Computed values

Crystal & Space group & System & Method & p-type DOS effective mass m$_{d}$* at the G₀W₀ level [m0] \\
\hline
Sc2SnS4 & Fd-3m & start: r²SCAN, carriers: holes & G0W0@r2SCAN, with spin-orbit coupling where it matters, at 300 K & 4.92 \\